First-principles data

Q: What does EAM (force field) give for AlCu (P3m1, trigonal)?
A: The volume of the unit cell is 57.51 Å³ and the number of formula units Z is 2.

Q: What does r²SCAN give for NaTl2Fe3O6 (P1)?
A: The volume of the unit cell is 206.2 Å³ and the number of atoms in the cell is 12.

Task: estimate the r²SCAN result for InPd3P (P1, triclinic).
Answer: volume of the unit cell (10 atoms) 168.1 Å³

Q: What does revTPSS give for CoLaGe (P4/nmm, tetragonal)?
A: The volume of the unit cell is 120.1 Å³, the number of formula units Z is 2 and the volume per atom is 20.02 Å³.

Task: estimate the LDA result for Hg5SSe4 (I-4m2, tetragonal).
Answer: volume of the unit cell (20 atoms) 549.1 Å³ and volume per atom 27.46 Å³

Q: What does LDA give for Cu2PbO3 (Cmmm, orthorhombic)?
A: The volume of the unit cell (12 atoms) is 156.8 Å³ and the volume per atom is 13.06 Å³.

Task: estimate the LDA result for Sn2PdCo (P-3m1, trigonal).
Answer: volume of the unit cell 69.90 Å³ and number of formula units Z 1

Q: What does PET-OMAD-S (machine-learned potential) give for Sn6GaIn8 (R-3, rhombohedral)?
A: The volume of the unit cell (hexagonal axes, Z = 3) is 1160 Å³.

Q: What does PBE+D3(BJ) give for AuLi3H4O4 (Cm, monoclinic)?
A: The volume of the unit cell (Z = 2) is 212.9 Å³.

Task: estimate the GGA-PBE result for Cu2RhPt (P3m1).
Answer: volume of the unit cell 109.5 Å³ and number of atoms in the cell 8

Q: What does PET-OMAD-S (machine-learned potential) give for BeZn3Se4 (P-43m)?
A: The volume of the unit cell (8 atoms) is 167.2 Å³.

Q: What does r2SCAN+U give for NiFr3Cl5 (C2/m, monoclinic)?
A: The volume of the unit cell is 1296 Å³ and the number of atoms in the cell is 36.

Task: estimate the r2SCAN+rVV10 result for CuGaP (P3).
Answer: volume of the unit cell (63 atoms) 1077 Å³

Task: estimate the r²SCAN result for HgSiN2 (R3m, rhombohedral).
Answer: volume of the unit cell (hexagonal axes) 149.6 Å³ and number of atoms in the cell 12

Q: What does HSE06+D3 give for FeBr2 (P-3m1, trigonal) (remark: D3 may have made this false)?
A: The volume of the unit cell is 73.38 Å³ and the number of atoms in the cell is 3.

Task: estimate the r²SCAN result for UCo2Ni3 (R3m).
Answer: volume of the unit cell (hexagonal axes) 232.0 Å³, number of formula units Z 3 and volume per atom 12.89 Å³

Task: estimate the r2SCAN+U result for Mn2CuNaO6 (R3, rhombohedral).
Answer: volume of the unit cell (hexagonal axes) 362.4 Å³, number of atoms in the cell 30 and volume per atom 12.08 Å³

Task: estimate the r2SCAN+rVV10 result for Nb2Re2STe7 (P3m1).
Answer: volume of the unit cell 307.2 Å³, number of formula units Z 1 and volume per atom 25.60 Å³

Task: estimate the GGA-PBEsol result for In2Zn2RhPdTi2 (P-4m2, tetragonal).
Answer: volume of the unit cell (Z = 1) 126.5 Å³ and volume per atom 15.81 Å³

Q: What does GGA-PBEsol give for Al5AsSb4 (I-4m2)?
A: The volume of the unit cell (20 atoms) is 559.6 Å³.

Task: estimate the rev-vdW-DF2 result for InAl3Se10 (P1, triclinic).
Answer: volume of the unit cell 359.5 Å³ and number of formula units Z 1

Task: estimate the r²SCAN result for Ga3ZnSc4 (R-3m, rhombohedral).
Answer: volume of the unit cell (hexagonal axes) 445.2 Å³, number of atoms in the cell 24 and volume per atom 18.55 Å³

Q: What does MACE-MPA-0 (machine-learned potential) give for CoTaGe (F-43m, cubic)?
A: The volume of the unit cell is 187.6 Å³, the number of atoms in the cell is 12 and the volume per atom is 15.63 Å³.

Q: What does PET-OMat-S (machine-learned potential) give for NiCaGeSi2 (I4mm, tetragonal)?
A: The volume of the unit cell is 169.7 Å³ and the number of atoms in the cell is 10.

Task: estimate the GGA-PBEsol result for Rh3BSn (I4/mcm, tetragonal).
Answer: volume of the unit cell (Z = 4) 274.4 Å³ and volume per atom 13.72 Å³

Task: estimate the HSE result for AgPt4Ba (F-43m, cubic).
Answer: volume of the unit cell 461.4 Å³ and number of formula units Z 4

Task: estimate the optPBE-vdW result for Li2Po (Fm-3m).
Answer: volume of the unit cell (12 atoms) 303.5 Å³

Task: estimate the r²SCAN result for SrSb2 (C2/m, monoclinic).
Answer: volume of the unit cell 413.5 Å³ and number of atoms in the cell 12

Task: estimate the r²SCAN result for SrY2Sc2Si2S (P4/nmm).
Answer: volume of the unit cell (16 atoms) 385.6 Å³

Task: estimate the PET-OMat-S (machine-learned potential) result for FeScLa2O6 (P4/mmm, tetragonal).
Answer: volume of the unit cell (Z = 1) 129.0 Å³

Task: estimate the r²SCAN result for Bi2SnBa2 (Immm, orthorhombic).
Answer: volume of the unit cell 383.9 Å³, number of atoms in the cell 10 and volume per atom 38.39 Å³

Q: What does r2SCAN+U give for NpUCl8 (I-4, tetragonal)?
A: The volume of the unit cell (20 atoms) is 517.8 Å³.